Calculated properties

| formula | theory | remark | eWF [eV] |
|---|---|---|---|
| Co3Ga on amorphous HfSiO4 | r2SCAN meta-GGA | a learned potential made the glass; this method failed a lab check: effective work function on HfO₂ | 4.283 |
| largely disordered AgHf/ZrO2 interface, with 4.5 O/nm² at the interface | r2SCAN meta-GGA | a learned potential made the glass; this method failed its lab check | 3.702 |